DFT results

| Formula | Symmetry | Method | Result |
|---|---|---|---|
| barium iodide (BaI₂) | P3̄m1 | r²SCAN+rVV10 | unit cell volume 153.5 Å³; number of atoms in the cell 3 |
| Cu₅Hg | P4/mmm | r²SCAN+D4+SOC | unit cell volume (6 atoms) 76.88 Å³; volume per atom 12.81 Å³ |
| CoAsS | P213 | PET-OMAD-S (machine-learned potential) | unit cell volume 166.7 Å³; number of atoms in the cell 12 |
| PtAu3Ag | P1 | DFT (PBEsol) | unit cell volume 164.4 Å³; number of atoms in the cell 10 |
| HgPdSm | P6̄2m | r2SCAN meta-GGA | unit cell volume 199.2 Å³; number of atoms in the cell 9 |
| PdCo₄Sc₅ | P4/mmm | PET-OMat-S (machine-learned potential) | unit cell volume 158.2 Å³; number of formula units Z 1; volume per atom 15.82 Å³ |
| barium monogermanide (BaGe) | Cmcm | DFT-LDA | unit cell volume (Z = 4) 243.3 Å³; volume per atom 30.41 Å³ |
| Ru₄SbP | P4mm | PET-OMat-S (machine-learned potential) | unit cell volume 93.15 Å³; number of formula units Z 1 |
| SnPbBa | P3̄m1 | r²SCAN+rVV10 | unit cell volume 217.2 Å³; number of formula units Z 2 |
| Ba2Zn | C2/m | r²SCAN+D3(BJ) | unit cell volume (Z = 2) 253.7 Å³ |
| ScGe2InTe5 | P3m1 | rev-vdW-DF2 | unit cell volume (Z = 1) 260.8 Å³ |
| Ni₆V₇ | R3̄m | r2SCAN meta-GGA | unit cell volume (hexagonal axes, Z = 3) 471.9 Å³ |
| magnesium fluoride (MgF₂) | P3̄1m | r2SCAN meta-GGA | unit cell volume 95.94 Å³; number of formula units Z 3 |
| SnHfSiGeO7 | P1 | r2SCAN meta-GGA | unit cell volume 144.2 Å³; number of atoms in the cell 11 |
| Hf₈C₂O | C2/m | r2SCAN meta-GGA | unit cell volume 380.6 Å³; number of formula units Z 2; volume per atom 17.30 Å³ |
| SnAg₄Te₅ | I4/m | r²SCAN+rVV10 | unit cell volume (20 atoms) 507.6 Å³ |
| Th₂CAs | R3̄m | r²SCAN+rVV10 | unit cell volume (hexagonal axes) 274.9 Å³; number of atoms in the cell 12 |
| OsTlCsO₄ | I4̄ | r²SCAN+rVV10 | unit cell volume 350.7 Å³; number of formula units Z 2 |
| Ni₄Gd₂Si₅ | Cmcm | PBE+U | unit cell volume (Z = 4) 683.3 Å³ |
| CSi3 | P-6m2 | DFT (PBEsol) | unit cell volume 115.6 Å³; number of atoms in the cell 8 |
| WMgB₄ | Cmmm | r2SCAN meta-GGA | unit cell volume 234.7 Å³; number of formula units Z 4 |
| Sr2AgAu4Ga3 | P-4m2 | r2SCAN meta-GGA | unit cell volume (Z = 1) 218.3 Å³ |
| Rb2LiCrI6 | P-3m1 | HSE06 hybrid DFT | unit cell volume (Z = 1) 403.4 Å³ |
| B2 cesium bromide | - | HSE06+D3 | unit cell volume 75.86 Å³; number of formula units Z 1; volume per atom 37.93 Å³ |